Within r²SCAN, Sc2IrPd (P4/mmm) is found to have a field gradient Vzz (Sc) of -2.15 ×10²¹ V/m², a field gradient's asymmetry (Sc) of 0.71, a quadrupole coupling size (Sc) of 11.5 MHz, a highest NQR line (Sc) of 2.32 MHz, a field gradient Vzz (Pd) of 1.16 ×10²¹ V/m² and a field gradient's asymmetry (Pd) of 0.00.
Nb2Mn3Fe (C2) was studied in r²SCAN, where its field gradient Vzz (Nb) equals -2.44 ×10²¹ V/m², its field gradient's asymmetry (Nb) equals 0.33, its quadrupole coupling size (Nb) equals 18.9 MHz, its highest NQR line (Nb) equals 3.11 MHz, its field gradient Vzz (Fe) equals -3.54 ×10²¹ V/m² and its field gradient's asymmetry (Fe) equals 0.18.
MgAl2(PO4)2(OH)2·8H2O (P-1) was studied in r²SCAN, where its field gradient Vzz (Mg) equals -0.43 ×10²¹ V/m², its field gradient's asymmetry (Mg) equals 0.83, its quadrupole coupling size (Mg) equals 2.05 MHz, its highest NQR line (Mg) equals 0.557 MHz, its field gradient Vzz (P) equals -1.01 ×10²¹ V/m² and its field gradient's asymmetry (P) equals 0.62.
Within r2SCAN+U+rVV10, Rb2Cu2Cl5 (Ima2) is found to have a field gradient Vzz (Rb) of -2.37 ×10²¹ V/m², a field gradient's asymmetry (Rb) of 0.09, a quadrupole coupling size (Rb) of 7.67 MHz and a highest NQR line (Rb) of 3.84 MHz.
Within r²SCAN, YPdAuZn (R3m) is found to have a field gradient Vzz (Zn) of 6.94 ×10²¹ V/m², a field gradient's asymmetry (Zn) of 0.00, a quadrupole coupling size (Zn) of 20.5 MHz and a highest NQR line (Zn) of 6.14 MHz.
CsYCoCl6 (C2) was studied in r2SCAN+U+rVV10, where its field gradient Vzz (Co) equals 8.03 ×10²¹ V/m², its field gradient's asymmetry (Co) equals 0.22, its quadrupole coupling size (Co) equals 81.6 MHz and its highest NQR line (Co) equals 17.4 MHz.
YSe2 (P4/nmm) was studied in r²SCAN, where its field gradient Vzz (Y) equals -1.68 ×10²¹ V/m² and its field gradient's asymmetry (Y) equals 0.00.
La2MnIr3As4 (P-4m2) was studied in r²SCAN, where its field gradient Vzz (La) equals 1.58 ×10²¹ V/m², its field gradient's asymmetry (La) equals 0.55, its quadrupole coupling size (La) equals 7.88 MHz, its highest NQR line (La) equals 1.64 MHz and its field gradient Vzz (Mn) equals 0.45 ×10²¹ V/m².
Within r²SCAN, RbCoPaS3 (Cmcm) is found to have a field gradient Vzz (Rb) of -3.27 ×10²¹ V/m², a field gradient's asymmetry (Rb) of 0.96, a quadrupole coupling size (Rb) of 10.5 MHz, a highest NQR line (Rb) of 6.03 MHz, a field gradient Vzz (Co) of 6.28 ×10²¹ V/m² and a field gradient's asymmetry (Co) of 0.49.
MgPt4Zn2Ge (P4/mmm) was studied in r²SCAN, where its field gradient Vzz (Mg) equals -0.88 ×10²¹ V/m², its field gradient's asymmetry (Mg) equals 0.00, its quadrupole coupling size (Mg) equals 4.23 MHz, its highest NQR line (Mg) equals 1.27 MHz, its field gradient Vzz (Ge) equals -1.84 ×10²¹ V/m² and its field gradient's asymmetry (Ge) equals 0.00.
Within r2SCAN+rVV10, BaLa3Se4 (P6_3/mmc) is found to have a field gradient Vzz (Ba) of -7.30 ×10²¹ V/m², a field gradient's asymmetry (Ba) of 0.00, a quadrupole coupling size (Ba) of 41.7 MHz and a highest NQR line (Ba) of 20.8 MHz.
CdBeTe2 (Pmn21) was studied in r2SCAN+rVV10, where its field gradient Vzz (Cd) equals -2.12 ×10²¹ V/m², its field gradient's asymmetry (Cd) equals 0.02, its field gradient Vzz (Be) equals -0.066 ×10²¹ V/m², its field gradient's asymmetry (Be) equals 0.34, its quadrupole coupling size (Be) equals 0.084 MHz and its highest NQR line (Be) equals 0.043 MHz.